HLE17 predicts that S(Te)^{0} (next to 3 Hf) in SnHfS3Te [Cm] (24-atom cell) has an electronic DOS in a window of about ±0.4 eV centered on the Fermi energy of 0.070 states/eV per atom.
N12 predicts that TaNb2Mo3 [I4/mmm] (I4/mmm order with 56% unlike pairs) has an electronic DOS in a window of about ±0.4 eV centered on the Fermi energy of 0.754 states/eV per atom.
r2SCAN gives La6BiPSe4 [C2/m] an electronic DOS in a window of about ±0.4 eV centered on the Fermi energy of 0.487 states/eV per atom.
LDA gives Sb(P)^{0} in ordered LaPtSb0.5P0.5 [P3m1] (24-atom cell) an electronic DOS in a window of about ±0.4 eV centered on the Fermi energy of 0.406 states/eV per atom.